First-principles data

Q: What does HSE06 give for orthorhombic FeGeLiO4 (Imma)?
A: The total magnetic moment per atom is 0.71 μB per atom.

Q: What does LDA give for cubic Fe4HfZr (F-43m) (-1% uniaxial strain along [001])?
A: The total magnetic moment per atom is 0.63 μB per atom.

Task: estimate the r2SCAN result for orthorhombic BaRu2Si2Th (Pmma).
Answer: total magnetic moment per atom 0.00 μB per atom

Q: What does r2SCAN+rVV10 give for orthorhombic Cs2MnTe2 (Ibam)?
A: The total magnetic moment per atom is 0.00 μB per atom.

Task: estimate the r2SCAN result for CuSbAsO6 (C2/c).
Answer: total magnetic moment per atom 0.00 μB per atom

Task: estimate the r2SCAN result for β1-HV2.
Answer: total magnetic moment per atom 0.00 μB per atom

Task: estimate the r2SCAN result for triclinic Cr2Se3 (P-1).
Answer: total magnetic moment per atom 1.20 μB per atom

Task: estimate the r2SCAN result for tetragonal Ba3O7RuZr (I4mm).
Answer: total magnetic moment per atom 0.00 μB per atom